Calculated properties

With r²SCAN shifted to the HSE06 gap with spin–orbit coupling, we obtain for BiNbO$_4$ (C2, #5) a threshold energy for direct absorption of 1 per micrometer of 3.99 eV, a calculated E$_{onset}$ − E$_g$ of 0.46 eV, a threshold energy for direct absorption of 10 per micrometer of 4.33 eV, an absorption coefficient at 589 nm from direct transitions of 0.00 per μm and a theoretical maximum power conversion efficiency of a 0.5 μm thick solar cell from direct absorption of 0.0 %.

With r²SCAN+U ΔSCF, scaled to measurement, we obtain for YCu3I6 (P-31c) an estimated energy of the first Ce³⁺ 4f–5d absorption band of 2.84 eV.

With r²SCAN+rVV10, we obtain for P63/mmc Mg(10-10) on Fm-3m Cu(100), fit 3 a work of separation (WoS) of 2.40 J/m², a minimum atom–atom distance between film and substrate of 2.50 Å and a contact potential difference of -0.949 eV.

Calculations on electrons in the conduction band of Si$_7$C (P$\bar{4}$3m, #215) with HSE06 with spin–orbit coupling yield a peak thermoelectric power factor per relaxation time at 300 K of 2.7 ×10¹⁰ W/(m K² s), a peak thermoelectric power factor per relaxation time at 600 K of 12 ×10¹⁰ W/(m K² s) and a peak thermoelectric power factor per relaxation time at 900 K of 27 ×10¹⁰ W/(m K² s).